{"formula": "CoScTe", "sg": "F-43m", "xc": "DFT-r2SCAN", "net magnetic moment [μB per formula unit]": 0.00}
{"formula": "BeWN2", "sg": "P6_3mc", "xc": "DFT-r2SCAN", "net magnetic moment [μB per formula unit]": 0.00}
{"formula": "Mn2FeBe3", "sg": "Cm", "xc": "DFT-r2SCAN", "net magnetic moment [μB per formula unit]": 0.00}
{"formula": "CaCo2As2", "sg": "I4/mmm", "xc": "vdW-DF-cx", "net magnetic moment [μB per formula unit]": 1.21}
{"formula": "CuPdCr4S8", "sg": "F-43m", "xc": "DFT-r2SCAN", "net magnetic moment [μB per formula unit]": 9.41}
{"formula": "BaMo2TeO9", "sg": "P2_1", "xc": "DFT-r2SCAN", "net magnetic moment [μB per formula unit]": 0.00}
{"formula": "Dy2S3", "sg": "R32", "xc": "DFT-r2SCAN", "remark": "4f moments left out", "net magnetic moment [μB per formula unit]": 0.00}
{"formula": "Co3Ni24Ge5", "sg": "Pm-3m", "xc": "DFT-r2SCAN", "net magnetic moment [μB per formula unit]": 15.82}
{"formula": "Mn2Sn2O5", "sg": "P6_3/mmc", "xc": "r2SCAN+U+rVV10", "net magnetic moment [μB per formula unit]": 0.00}
{"formula": "TlScO2", "sg": "Pmmn", "xc": "DFT-r2SCAN", "net magnetic moment [μB per formula unit]": 0.00}
{"formula": "VNiC", "sg": "Cmcm", "xc": "DFT-r2SCAN", "net magnetic moment [μB per formula unit]": 0.00}
{"formula": "CaLa2PtGe2", "sg": "Pnma", "xc": "DFT-r2SCAN", "net magnetic moment [μB per formula unit]": 0.00}
{"formula": "HgAlSiSb3", "sg": "P3m1", "xc": "r2SCAN+rVV10", "net magnetic moment [μB per formula unit]": 0.00}
{"formula": "Pb2FeO3Br", "sg": "P4/nmm", "xc": "r2SCAN+U+rVV10", "net magnetic moment [μB per formula unit]": 0.00}
{"formula": "Ni9RhIr2", "sg": "C2/m", "xc": "DFT-r2SCAN", "net magnetic moment [μB per formula unit]": 9.49}
{"formula": "Fe3GaCd2", "sg": "P4/mmm", "xc": "r2SCAN+SOC", "remark": "another spin order may be lower", "net magnetic moment [μB per formula unit]": 7.92}
{"formula": "D019 MoCo3", "sg": "P6_3/mmc", "xc": "DFT-r2SCAN", "net magnetic moment [μB per formula unit]": 0.00}
{"formula": "Sr2HfNiO6", "sg": "P4/mmm", "xc": "DFT-PBEsol", "net magnetic moment [μB per formula unit]": 0.00}
{"formula": "LiMnVO4", "sg": "I-4", "xc": "r2SCAN+U", "net magnetic moment [μB per formula unit]": 0.00}
{"formula": "CsSi3BP4", "sg": "P1", "xc": "vdW-DF-cx", "net magnetic moment [μB per formula unit]": 0.00}
{"formula": "Na8UO6", "sg": "R-3", "xc": "DFT-r2SCAN", "remark": "the magnetic order is undecided", "net magnetic moment [μB per formula unit]": 1.99}
{"formula": "strontium disilicide (SrSi2)", "sg": "Pnma", "xc": "DFT-r2SCAN", "net magnetic moment [μB per formula unit]": 0.00}
{"formula": "RhTaMoO7", "sg": "Cc", "xc": "r2SCAN+rVV10", "net magnetic moment [μB per formula unit]": 0.00}
{"formula": "Yb3YMg3Al", "sg": "R-3m", "xc": "DFT-r2SCAN", "net magnetic moment [μB per formula unit]": 0.00}
{"formula": "Ca3Pt2", "sg": "R-3", "xc": "r2SCAN+rVV10", "net magnetic moment [μB per formula unit]": 0.00}
{"formula": "Tb5ZrN6", "sg": "P6_3/mmc", "xc": "DFT-r2SCAN", "remark": "4f moments left out; the magnetic order is undecided", "net magnetic moment [μB per formula unit]": 0.00}
{"formula": "potassium hexaboride (KB6)", "sg": "Pm-3m", "xc": "DFT-r2SCAN", "net magnetic moment [μB per formula unit]": 0.00}
{"formula": "AuCo2Sn2", "sg": "Pmma", "xc": "DFT-PBEsol", "net magnetic moment [μB per formula unit]": 0.47}
{"formula": "Li6NiSi2", "sg": "R-3m", "xc": "DFT-r2SCAN", "net magnetic moment [μB per formula unit]": 0.00}
{"formula": "Hf5Sn2N4", "sg": "P-3m1", "xc": "DFT-r2SCAN", "net magnetic moment [μB per formula unit]": 0.00}
{"formula": "CuAu-ordered GaAlN2", "xc": "DFT-HSE06", "net magnetic moment [μB per formula unit]": 0.00}
{"formula": "HfTi2VO8", "sg": "Cmm2", "xc": "revPBE", "remark": "another spin order may be lower", "net magnetic moment [μB per formula unit]": 1.00}